r2SCAN+rVV10 run on CaIn8Bi6 (space group R-3) finished: formation energy = -0.09 eV per atom
DFT (r2SCAN) run on CaCoAlSi2 (space group I-4m2, no. 119) finished: formation energy = -0.42 eV per atom
optB86b-vdW run on InGeTe3 (space group P-31m, no. 162) finished: formation energy = -0.17 eV per atom
DFT (PBEsol) run on Co2Ta9S6 (space group P-62m) finished: formation energy = -0.83 eV per atom
r2SCAN+rVV10 run on AlP (space group Pbca, no. 61) finished: formation energy = -0.65 eV per atom; vs experiment: AlP (F-43m): formation enthalpy = -166.5 kJ/mol (single crystal, 298 K)
DFT (r2SCAN) run on LaZnGa3 (space group I4mm) finished: formation energy = -0.59 eV per atom
PBEsol+D3 run on Al3As2Bi (space group Imm2, no. 44) (remark: doubtful: it includes the strain energy of another functional's geometry) finished: formation energy = -0.21 eV per atom
r2SCAN+rVV10 run on Sc2Te3 (space group P-31c, no. 163) finished: formation energy = -1.44 eV per atom
r2SCAN+U run on NdCrTeO6 (space group P-31c, no. 163) finished: formation energy = -2.37 eV per atom
TM run on TaTiRu2 (space group P4/mmm, no. 123) finished: formation energy = -0.54 eV per atom
DFT (r2SCAN) run on Sc2Si3O9 (space group P-1, no. 2) finished: formation energy = -3.33 eV per atom
PET-OMat-S+D3(BJ) (machine-learned potential) run on In2PbBr6 (space group R3, no. 146) finished: formation energy = -1.02 eV per atom
optB86b-vdW run on NdTe2Se (space group Cmcm, no. 63) finished: formation energy = -1.18 eV per atom
DFT (r2SCAN) run on HfTi4Nb2 (space group R-3m) finished: formation energy = 0.07 eV per atom
hybrid DFT (HSE06) run on TiRhP (space group P-62m, no. 189) (remark: doubtful: it includes the strain energy of another functional's geometry) finished: formation energy = -1.32 eV per atom
DFT (r2SCAN) run on HfZrTi10 (space group P-6m2) finished: formation energy = 0.05 eV per atom
DFT (LDA) run on LiMgSeCl (space group R3m) (remark: doubtful: it includes the strain energy of another functional's geometry) finished: formation energy = -1.55 eV per atom
DFT (r2SCAN) run on ThHfFe2H6 (space group R-3m, no. 166) finished: formation energy = -0.38 eV per atom
TM run on VAg (space group P4/nmm, no. 129) finished: formation energy = 0.22 eV per atom
DFT (r2SCAN) run on Fe6SiB2 (space group Immm, no. 71) finished: formation energy = -0.18 eV per atom
optB86b-vdW run on Y2Sc3In2N7 (space group R3m) (remark: doubtful: it includes the strain energy of another functional's geometry) finished: formation energy = -1.41 eV per atom
hybrid DFT (HSE06) run on Ti4Ni4In2SbAs (space group I-4, no. 82) finished: formation energy = -0.58 eV per atom
DFT (PBEsol) run on Ti2HfIr2CoAlGa (space group I212121, no. 24) finished: formation energy = -0.63 eV per atom
MS2 run on K3Mo10O30 (space group C2/m, no. 12) finished: formation energy = -2.02 eV per atom
DFT (r2SCAN) run on LaMgNiGa2 (space group Imm2, no. 44) finished: formation energy = -0.50 eV per atom
DFT (r2SCAN) run on Ba2Ga2O5 (space group Imma, no. 74) finished: formation energy = -2.46 eV per atom
DFT (r2SCAN) run on MgSeO4 (space group Cmcm, no. 63) finished: formation energy = -1.60 eV per atom; vs experiment: MgSeO4 (phase not stated): formation enthalpy = -968.51 kJ/mol (298 K)
mBEEF run on MnCo4Al2In (space group Pmmm, no. 47) (remark: doubtful: it includes the strain energy of another functional's geometry) finished: formation energy = -0.31 eV per atom
PET-OMat-S (machine-learned potential) run on NaBiCl6 (space group R-3m, no. 166) finished: formation energy = -0.94 eV per atom
hybrid DFT (HSE06) run on MgPbSnSe3 (space group P3m1, no. 156) finished: formation energy = -0.75 eV per atom
r2SCAN+D4 run on SrO3 (space group Aea2, no. 41) finished: formation energy = -1.55 eV per atom
PET-OMat-S (machine-learned potential) run on LaFe2Zn2C (space group P4/mmm, no. 123) finished: formation energy = -0.16 eV per atom